{"compound": "tetragonal Ni2B", "space_group": "I4/mcm", "method": "r2SCAN", "density [g/cm3]": 8.32, "energy relative to the most stable decomposition products [meV per atom]": -20, "cohesive energy [eV per atom]": 5.45, "DOS at the Fermi level [per eV per atom]": 0.57, "lab value": "density 7.9 g/cm³ (CuAl2 type)"}
{"compound": "α-AgVO3", "space_group": "C2/c", "method": "r2SCAN+rVV10", "density [g/cm3]": 5.06, "energy relative to the most stable decomposition products [meV per atom]": 24, "cohesive energy [eV per atom]": 5.19, "lab value": "AgVO3 (orthorhombic): density 5200 kg/m³"}
{"compound": "hexagonal MoO3", "space_group": "P63", "method": "r2SCAN+U", "density [g/cm3]": 4.90, "energy relative to the most stable decomposition products [meV per atom]": 52, "lab value": "MoO3 (Pnma): density 4.69 g/cm³ (298 K)"}
{"compound": "In4Ta4MoSe10", "space_group": "P-3m1", "method": "rev-vdW-DF2", "density [g/cm3]": 7.75, "energy relative to the most stable decomposition products [meV per atom]": 53, "DOS at the Fermi level [per eV per atom]": 0.54}
{"compound": "Sr2CrTiO6", "space_group": "Cmmm", "method": "r2SCAN+U", "density [g/cm3]": 5.33, "energy relative to the most stable decomposition products [meV per atom]": 18}
{"compound": "orthorhombic Na2SnS3", "space_group": "Cmc21", "method": "r2SCAN", "density [g/cm3]": 2.67, "energy relative to the most stable decomposition products [meV per atom]": 45, "cohesive energy [eV per atom]": 3.37, "lab value": "Na2SnS3 (α (low-temperature), monoclinic, C2/c): density 3.43 g/cm³ (calculated from X-ray cell)"}
{"compound": "hexagonal ScInS2", "space_group": "P63/mmc", "method": "r2SCAN", "density [g/cm3]": 4.13, "energy relative to the most stable decomposition products [meV per atom]": 42, "cohesive energy [eV per atom]": 4.59}
{"compound": "Bi4Ir2O11", "space_group": "P-1", "method": "r2SCAN", "density [g/cm3]": 9.81}
{"compound": "tetragonal La2Ir3PtP4", "space_group": "P-4m2", "method": "r2SCAN", "density [g/cm3]": 11.3}
{"compound": "monoclinic Ca2Si5N8", "space_group": "Cc", "method": "r2SCAN+rVV10", "density [g/cm3]": 3.08, "energy relative to the most stable decomposition products [meV per atom]": -32, "cohesive energy [eV per atom]": 5.92}
{"compound": "orthorhombic TaMoCN", "space_group": "Pmm2", "method": "r2SCAN", "density [g/cm3]": 11.88, "energy relative to the most stable decomposition products [meV per atom]": 22, "cohesive energy [eV per atom]": 7.21, "DOS at the Fermi level [per eV per atom]": 0.08}
{"compound": "tetragonal CaZr2Ni2", "space_group": "I4/mmm", "method": "r2SCAN", "density [g/cm3]": 5.594, "avg. NN distance rNN [Å]": 2.634, "unit-cell parameter a [Å]": 4.534, "cell length c [Å]": 9.818, "Ni-site bond length averaged over the 5 nearest neighbours [Å]": 2.552}
{"compound": "tetragonal Ba2HFI2", "space_group": "P-4m2", "method": "r2SCAN", "density [g/cm3]": 5.198, "avg. NN distance rNN [Å]": 2.997, "unit-cell parameter a [Å]": 4.710, "cell length c [Å]": 7.898, "I-site bond length averaged over the 9 nearest neighbours [Å]": 3.621}
{"compound": "orthorhombic MnHfSe3", "space_group": "Ama2", "method": "r2SCAN+rVV10", "remark": "elastically unstable", "density [g/cm3]": 6.54}
{"compound": "orthorhombic Fe14GaGe", "space_group": "Cmmm", "method": "r2SCAN", "density [g/cm3]": 8.02, "energy relative to the most stable decomposition products [meV per atom]": 28, "cohesive energy [eV per atom]": 4.54, "DOS at the Fermi level [per eV per atom]": 0.53}
{"compound": "cubic Mg15PtS16", "space_group": "Im-3m", "method": "r2SCANh", "density [g/cm3]": 3.17, "energy relative to the most stable decomposition products [meV per atom]": 67}